Calculations on BaMn2Bi2 (space group I4/mmm) with r2SCAN+rVV10 and HSE06 yield a strongest infrared line of 157 cm-1, a strongest infrared line's intensity of 282 km/mol, a total infrared intensity of 612 km/mol and a highest polar longitudinal frequency of 189 cm-1.
Calculations on Sr3FeScO6 (space group R-3c) with r2SCAN+U and HSE06 yield a strongest infrared line of 249 cm-1, a strongest infrared line's intensity of 3571 km/mol, a total infrared intensity of 8602 km/mol and a highest polar longitudinal frequency of 611 cm-1.
With r2SCAN+rVV10 and r2SCAN, we obtain for RbNdSe2 (space group R-3m) a strongest infrared line of 121 cm-1, a strongest infrared line's intensity of 677 km/mol, a total infrared intensity of 823 km/mol and a highest polar longitudinal frequency of 199 cm-1.
With r2SCAN+rVV10 and r2SCAN, we obtain for BaZnCl4 (space group Pbcn) a strongest infrared line of 177 cm-1, a strongest infrared line's intensity of 140 km/mol, a total infrared intensity of 839 km/mol and a highest polar longitudinal frequency of 319 cm-1.
Calculations on Mg2SbO2(AsO4) (space group Cmcm) with r2SCAN yield a strongest infrared line of 300 cm-1, a strongest infrared line's intensity of 1464 km/mol, a total infrared intensity of 6047 km/mol and a highest polar longitudinal frequency of 989 cm-1.
With r2SCAN and HSE06, we obtain for CsGd(CO3)2 (space group P-1) a strongest infrared line of 1473 cm-1, a strongest infrared line's intensity of 1386 km/mol, a total infrared intensity of 7359 km/mol and a highest polar longitudinal frequency of 1596 cm-1.
Calculations on gamma-barium metaphosphate with r2SCAN yield a strongest infrared line of 1023 cm-1, a strongest infrared line's intensity of 895 km/mol, a total infrared intensity of 6195 km/mol and a highest polar longitudinal frequency of 1311 cm-1.
Calculations on Ba2SnSe2S2 (space group P2_1/m) with r2SCAN+rVV10 and r2SCAN yield a strongest infrared line of 182 cm-1, a strongest infrared line's intensity of 229 km/mol, a total infrared intensity of 1531 km/mol and a highest polar longitudinal frequency of 377 cm-1.